Calculated properties

CaLaNiCu (space group Amm2), (010) surface, 7.9 Å film by HSEsol → calculated E$_{gap}$ 0.00 eV
Ag$_2$GeTe$_3$ (space group Cmc2$_1$), under biaxial strain of -1.5% in the (100) plane by HSE → calculated E$_{gap}$ 0.77 eV; vs measured: unstrained Ag2GeTe3 (phase not stated): band gap = 0.25 eV (thermal gap, transport)
MnAu14Al (space group P4/mmm) by r²SCAN → calculated E$_{gap}$ 0.00 eV
InGaAlSb$_3$ (space group Imm2) by HSE → calculated E$_{gap}$ 0.91 eV
HP3-SiS$_2$ by B3LYP → calculated E$_{gap}$ 4.82 eV
GaPuCl$_5$ (space group C2/c) by r²SCAN+rVV10 → calculated E$_{gap}$ 0.54 eV
KZnUN3 (space group P21/m) by HSE → calculated E$_{gap}$ 2.34 eV
Pd$_5$InSb (space group P4/mmm) by HSE → calculated E$_{gap}$ 0.00 eV
Cu$_2$InAlS$_4$ (space group I$\bar{4}$2m) by HISS → calculated E$_{gap}$ 2.44 eV
Cs$_2$MgBe$_2$Se$_4$ (space group C2/m) by HSE → calculated E$_{gap}$ 3.36 eV
K$_2$P (space group R$\bar{3}$m) by HSE → calculated E$_{gap}$ 0.70 eV
Lu$_3$U$_2$O$_{10}$ (space group C2/m) by HSE → calculated E$_{gap}$ 1.61 eV